First-principles data

We ran r²SCAN on PtScAs in No. 189 and found that its volume-normalized absorption cross section of a small nanosphere in water (400–700 nm) is 12 μm²/μm³ and its volume-normalized absorption cross section of a small nanosphere in water (700–1350 nm) is 3.8 μm²/μm³.
When Bi2Pd6P in No. 225 is calculated with r²SCAN, the volume-normalized absorption cross section of a small nanosphere in water (400–700 nm) is 15 μm²/μm³ and the volume-normalized absorption cross section of a small nanosphere in water (700–1350 nm) is 4.5 μm²/μm³.
When Ti3AuC in P21/m is calculated with r²SCAN, the volume-normalized absorption cross section of a small nanosphere in water (400–700 nm) is 16 μm²/μm³ and the volume-normalized absorption cross section of a small nanosphere in water (700–1350 nm) is 4.6 μm²/μm³.
We ran r2SCAN+rVV10 on SnIn4BiSe8 in No. 160 and found that its volume-normalized absorption cross section of a small nanosphere in water (400–700 nm) is 6.0 μm²/μm³ and its volume-normalized absorption cross section of a small nanosphere in water (700–1350 nm) is 5.0 μm²/μm³.
We ran r²SCAN on Al2La3 in No. 127 and found that its volume-normalized absorption cross section of a small nanosphere in water (400–700 nm) is 24 μm²/μm³ and its volume-normalized absorption cross section of a small nanosphere in water (700–1350 nm) is 5.5 μm²/μm³.
We ran r²SCAN on Ba2Pd6AuBi in R-3 and found that its volume-normalized absorption cross section of a small nanosphere in water (400–700 nm) is 22 μm²/μm³ and its volume-normalized absorption cross section of a small nanosphere in water (700–1350 nm) is 6.8 μm²/μm³.
When IrLaGe in No. 109 is calculated with r²SCAN, the volume-normalized absorption cross section of a small nanosphere in water (400–700 nm) is 15 μm²/μm³ and the volume-normalized absorption cross section of a small nanosphere in water (700–1350 nm) is 5.7 μm²/μm³.
When GaCu3Ge in No. 59 is calculated with r²SCAN, the volume-normalized absorption cross section of a small nanosphere in water (400–700 nm) is 15 μm²/μm³ and the volume-normalized absorption cross section of a small nanosphere in water (700–1350 nm) is 2.9 μm²/μm³.
We ran r²SCAN on Mn4AuS8 in F-43m and found that its volume-normalized absorption cross section of a small nanosphere in water (400–700 nm) is 15 μm²/μm³ and its volume-normalized absorption cross section of a small nanosphere in water (700–1350 nm) is 6.3 μm²/μm³.
We ran r2SCAN+rVV10 on ZnBaSb2 in No. 62 and found that its volume-normalized absorption cross section of a small nanosphere in water (400–700 nm) is 8.8 μm²/μm³ and its volume-normalized absorption cross section of a small nanosphere in water (700–1350 nm) is 3.2 μm²/μm³.
We ran r²SCAN on epsilon-Ti2N in No. 136 and found that its volume-normalized absorption cross section of a small nanosphere in water (400–700 nm) is 15 μm²/μm³ and its volume-normalized absorption cross section of a small nanosphere in water (700–1350 nm) is 6.4 μm²/μm³.
When Sn4PdNi3Sr2 in No. 115 is calculated with r²SCAN, the volume-normalized absorption cross section of a small nanosphere in water (400–700 nm) is 29 μm²/μm³ and the volume-normalized absorption cross section of a small nanosphere in water (700–1350 nm) is 5.9 μm²/μm³.
When Ag2PdMg4 in No. 166 is calculated with r²SCAN, the volume-normalized absorption cross section of a small nanosphere in water (400–700 nm) is 25 μm²/μm³ and the volume-normalized absorption cross section of a small nanosphere in water (700–1350 nm) is 2.4 μm²/μm³.
When GaPtMn in No. 187 is calculated with r²SCAN, the volume-normalized absorption cross section of a small nanosphere in water (400–700 nm) is 17 μm²/μm³ and the volume-normalized absorption cross section of a small nanosphere in water (700–1350 nm) is 7.3 μm²/μm³.
When Ga3Ag2Mg2 in No. 12 is calculated with r²SCAN, the volume-normalized absorption cross section of a small nanosphere in water (400–700 nm) is 9.6 μm²/μm³ and the volume-normalized absorption cross section of a small nanosphere in water (700–1350 nm) is 3.3 μm²/μm³.
When YMg3Zn8 in P3m1 is calculated with r²SCAN, the volume-normalized absorption cross section of a small nanosphere in water (400–700 nm) is 9.9 μm²/μm³ and the volume-normalized absorption cross section of a small nanosphere in water (700–1350 nm) is 3.0 μm²/μm³.
We ran r²SCAN on Ru4CaP3 in No. 123 and found that its volume-normalized absorption cross section of a small nanosphere in water (400–700 nm) is 18 μm²/μm³ and its volume-normalized absorption cross section of a small nanosphere in water (700–1350 nm) is 7.4 μm²/μm³.
When Hf2MnPt in P4/mmm is calculated with r²SCAN, the volume-normalized absorption cross section of a small nanosphere in water (400–700 nm) is 11 μm²/μm³ and the volume-normalized absorption cross section of a small nanosphere in water (700–1350 nm) is 5.6 μm²/μm³.
When Ni2Ac2Se in No. 166 is calculated with r2SCAN+rVV10, the volume-normalized absorption cross section of a small nanosphere in water (400–700 nm) is 19 μm²/μm³ and the volume-normalized absorption cross section of a small nanosphere in water (700–1350 nm) is 7.3 μm²/μm³.
When Pd2La3Ge3 in No. 63 is calculated with r²SCAN, the volume-normalized absorption cross section of a small nanosphere in water (400–700 nm) is 15 μm²/μm³ and the volume-normalized absorption cross section of a small nanosphere in water (700–1350 nm) is 6.4 μm²/μm³.
When Y3Mg4Cu2 in C2/m is calculated with r²SCAN, the volume-normalized absorption cross section of a small nanosphere in water (400–700 nm) is 24 μm²/μm³ and the volume-normalized absorption cross section of a small nanosphere in water (700–1350 nm) is 5.3 μm²/μm³.
When GaY6P2Se3 in No. 12 is calculated with r²SCAN, the volume-normalized absorption cross section of a small nanosphere in water (400–700 nm) is 16 μm²/μm³ and the volume-normalized absorption cross section of a small nanosphere in water (700–1350 nm) is 12 μm²/μm³.
We ran r²SCAN on AlZnCu in No. 44 and found that its volume-normalized absorption cross section of a small nanosphere in water (400–700 nm) is 9.3 μm²/μm³ and its volume-normalized absorption cross section of a small nanosphere in water (700–1350 nm) is 2.3 μm²/μm³.
When Ti8C4ON3 in No. 166 is calculated with r²SCAN, the volume-normalized absorption cross section of a small nanosphere in water (400–700 nm) is 18 μm²/μm³ and the volume-normalized absorption cross section of a small nanosphere in water (700–1350 nm) is 11 μm²/μm³.